First-principles data

With the Wannier-Mott model (on r2SCAN's masses and permittivity), we obtain for Ca2CdSb2 (space group #36) an exciton radius in the hydrogenic Wannier-Mott model of 39.1 Å and a Wannier–Mott exciton Rydberg energy Ry* of 0.017 eV. With the Wannier-Mott model (on r2SCAN's masses and permittivity), we obtain for LiCu3S2 (space group #115) an exciton radius in the hydrogenic Wannier-Mott model of 108.0 Å and a Wannier–Mott exciton Rydberg energy Ry* of 0.006 eV. With the Wannier-Mott model (on r2SCAN's masses and permittivity), we obtain for tetragonal BiOBr (space group P4/nmm) an exciton radius in the hydrogenic Wannier-Mott model of 12.5 Å and a Wannier–Mott exciton Rydberg energy Ry* of 0.093 eV. With the Wannier-Mott model (on r2SCAN's masses and permittivity), we obtain for HgInAlTe4 (space group #82) an exciton radius in the hydrogenic Wannier-Mott model of 48.5 Å and a Wannier–Mott exciton Rydberg energy Ry* of 0.017 eV. With the Wannier-Mott model (on r2SCAN's masses and permittivity), we obtain for Na3OCl (space group #221) an exciton radius in the hydrogenic Wannier-Mott model of 4.4 Å and a Wannier–Mott exciton Rydberg energy Ry* of 0.611 eV. Calculations on Mg3AsCl3 (space group Pm-3m) with the Wannier-Mott model (on r2SCAN's masses and permittivity) yield an exciton radius in the hydrogenic Wannier-Mott model of 11.0 Å and a Wannier–Mott exciton Rydberg energy Ry* of 0.156 eV. Calculations on BaYCuS3 (space group #63) with the Wannier-Mott model (on r2SCAN's masses and permittivity) yield an exciton radius in the hydrogenic Wannier-Mott model of 6.6 Å and a Wannier–Mott exciton Rydberg energy Ry* of 0.181 eV. Calculations on defect chalcopyrite HgIn2Te4 (space group I-4) with the Wannier-Mott model (on r2SCAN's masses and permittivity) yield an exciton radius in the hydrogenic Wannier-Mott model of 76.5 Å and a Wannier–Mott exciton Rydberg energy Ry* of 0.010 eV. Calculations on Hg2SnSe4 (space group #31) with the Wannier-Mott model (on r2SCAN's masses and permittivity) yield an exciton radius in the hydrogenic Wannier-Mott model of 53.0 Å and a Wannier–Mott exciton Rydberg energy Ry* of 0.017 eV. With the Wannier-Mott model (on r2SCAN's masses and permittivity), we obtain for HgCdGeTe4 (space group #82) an exciton radius in the hydrogenic Wannier-Mott model of 110.0 Å and a Wannier–Mott exciton Rydberg energy Ry* of 0.006 eV.